Simulation summary

Compound; Space group; System; Method; Remark; Result
diamond cubic Si; Fd-3m; Ga on Si's site next to interstitial Ni; r²SCAN; -; (-1/0) defect level above the top of the valence band 0.34 eV
hexagonal Y2O2S; -; nitrogen substituting for oxygen; r2SCAN with HSE06 band edges; further charges may be stable; "number of unpaired electrons per defect of charge +2 1; number of unpaired electrons per defect of charge 0 1; number of unpaired electrons per defect of charge -1 0.00"
orthorhombic YMgCrS4; Imma, orthorhombic; -; r²SCAN; -; "effective mass of holes in the b direction 0.86 m₀; hole mass parallel to the c-axis 3.8 m₀; hole mass along the a-axis 4.3 m₀"
NaFeTi3O8; Cm; -; r2SCAN+U; -; formation energy per atom -2.86 eV per atom